Calculated properties

At the vdW-DF-cx level, Pb3O2(OH)2·H2O (P4_2/nmc, No. 137) shows a unit cell volume of 788.2 Å³, a number of atoms in the cell of 48 and a volume per atom of 16.42 Å³. At the HSEsol level, Ga2GeS (I-42d) shows a unit cell volume of 345.4 Å³ and a number of formula units Z of 4. According to AM05, In3ScAl2N6 (P31m) has a unit cell volume (12 atoms) of 163.6 Å³. According to PBEsol, Cu2AuPd2 (C2/m, No. 12) has a unit-cell volume (Z = 2) of 138.5 Å³ and a volume per atom of 13.85 Å³. According to PBE, HgPSe3 (C2/c, No. 15) has a cell volume V (Z = 8) of 1175 Å³ and a volume per atom of 29.37 Å³. According to r2SCAN, CoFe7 (Fmmm, No. 69) (remark: doubtful: it relaxed to a cell whose proportions differ from the given one's by over 8%) has a volume of the conventional unit cell (32 atoms) of 379.5 Å³ and a volume per atom of 11.86 Å³. At the r2SCANh level, CoZnO2 (Pna2_1, No. 33) shows a cell volume V of 188.2 Å³, a number of atoms in the cell of 16 and a volume per atom of 11.76 Å³. According to r2SCAN, Mn2Pd3Pb (P4/nmm) has a unit-cell volume (Z = 2) of 213.6 Å³ and a volume per atom of 17.80 Å³. At the SevenNet-0 (machine-learned potential) level, Co2BaGe2 (I4/mmm, No. 139) shows a conventional cell volume of 195.7 Å³ and a number of atoms in the cell of 10. According to r2SCAN+rVV10, SnIn2Se3 (P2_1/m, No. 11) has a unit cell volume of 343.3 Å³, a number of atoms in the cell of 12 and a volume per atom of 28.61 Å³. According to LDA, TaS2 (R-3m, No. 166) has a volume of the unit cell (hexagonal axes, 9 atoms) of 166.7 Å³. According to r2SCAN+rVV10, ReOCl3 (C2/m) has a volume of the conventional unit cell of 427.4 Å³ and a number of formula units Z of 4. According to r2SCAN, BaSrZrTiO6 (Pmmm) has a conventional cell volume of 134.3 Å³ and a number of formula units Z of 1. At the r2SCAN level, SrNdAlGeO6 (R3) shows a unit cell volume (hexagonal axes) of 324.3 Å³ and a number of formula units Z of 3. At the AM05 level, spinel Cr2ZnSe4 shows a conventional cell volume of 1135 Å³ and a number of formula units Z of 8. At the CHGNet 0.3.0 (machine-learned potential) level, rutile CrO2 shows a volume of the conventional unit cell of 60.36 Å³ and a number of formula units Z of 2.